DFT results

## Sr<sub>2</sub>HgOsO<sub>6</sub> (R3, No. 146)
DFT-r2SCAN results
electron effective mass in the ab plane: 6.4 mₑ

## Cm<sub>2</sub>PoO<sub>2</sub> (I4/mmm, No. 139)
DFT-r2SCAN results
electron effective mass in the ab plane: 1.8 mₑ
electron m* (∥ c): 20 mₑ

## CsK<sub>2</sub>Sb<sub>2</sub>Br<sub>9</sub> (P-3m1, No. 164)
r2SCAN+rVV10 results
electron effective mass in the ab plane: 0.46 mₑ
electron m* (∥ c): 0.37 mₑ

## CsRbCdH<sub>4</sub> (Cmcm, No. 63)
DFT-r2SCAN results
electron m* (∥ c): 0.50 mₑ
effective mass of electrons along the crystallographic a axis: 0.62 mₑ
m<sub>e</sub>* along b: 0.71 mₑ

## CaBiO2I (Cmcm)
DFT-r2SCAN results
electron m* (∥ c): 0.40 mₑ
effective mass of electrons along the crystallographic a axis: 0.47 mₑ
m<sub>e</sub>* along b: 3.5 mₑ

## Ca2BiRhO6 (P21/c)
DFT-r2SCAN results
m<sub>e</sub>* along b: 2.6 mₑ
electron effective mass along a direction 3° from [100]: 3.2 mₑ
effective mass of electrons at an angle of 3° to the normal of the ab plane: 4.8 mₑ

## TlCr(SO<sub>4</sub>)<sub>2</sub> (C2/m, No. 12)
r2SCAN+U results
m<sub>e</sub>* along b: 4.7 mₑ
effective mass of electrons at an angle of 10° to [10−1]: 8.7 mₑ
effective mass of electrons at an angle of 9° to [101]: 41 mₑ

## InIrSe<sub>3</sub> (C2/m, No. 12)
r2SCAN+rVV10 results
m<sub>e</sub>* (8° from a*): 0.53 mₑ
m<sub>e</sub>* along b: 0.70 mₑ
electron effective mass at 8° from the c axis: 1.6 mₑ